Computed values

Formula; Space group; System; Method; Remark; Result
Rh3Zn7; No. 12; -; DFT (r2SCAN); -; electronic density of states at the Fermi level N(E_F) 0.26 per eV per atom
V8CrMo3; C2/m; -; PBEsol+DMFT; -; "long-time d-shell moment in the paramagnet (maximum over sites) 0.229 μ_B; largest unscreened (instantaneous) d-shell local moment 1.986 μ_B; ratio of the quasiparticle effective mass to the band mass 1.256"
Rb2PdH4; No. 136; (100)-oriented surface, top layer H, then Rb2PdH2, from the bulk band edges; hybrid DFT (HSE06); -; conduction band minimum below the vacuum level 1.23 eV
SnIrS; P21/c; (010) surface, ending in Sn over S; DFT (r2SCAN); -; direction-averaged surface stress (tensile positive) 0.3 N/m
LiIn3AlGeSb3; No. 1; -; DFT (r2SCAN); -; net spin moment 0.00 μ_B/atom
In5Se8; No. 216; -; r2SCAN+rVV10; -; "modulus of elasticity in shear 9 GPa; elastic modulus (E) 26 GPa"
LiCuRhF6; No. 15; -; DFT (r2SCAN); -; "effective electron mass at 16° to the [10−1] direction 38 m0; electron effective mass along the b axis 41 m0"
BeNi2Si; No. 123; -; r2SCAN+rVV10; -; formation enthalpy -0.45 eV/atom
NiSiS3; No. 12; -; r2SCAN+rVV10; -; "volumetric mass density 3.105 g/cm^3; average nearest-neighbor distance 2.147 Å; cell parameter a 13.94 Å; b lattice parameter 3.293 Å; lattice parameter c 8.816 Å; angle between the a and c axes of the conventional cell 104.7 °"
PbSn2Po2Te; No. 139; (001)-oriented surface; r2SCAN+rVV10; -; surface energy per unit area 0.29 J m⁻²
Hf2TiNi4Ge4; Immm; -; DFT (r2SCAN); metallic, and in good metals electrons carry most of the heat; "K/G 1.80; longitudinal elastic wave velocity (v_l) 5.52 km s⁻¹; speed of sound (transverse waves) 3.11 km s⁻¹; mean sound velocity v_m 3.46 km s⁻¹; characteristic Debye temperature Θ 424 K; minimum lattice thermal conductivity κ_min 1.1 W m-1 K-1"
GaAl3P4; No. 215; -; HSE06@PBE; -; calculated E_g (direct) 2.314 eV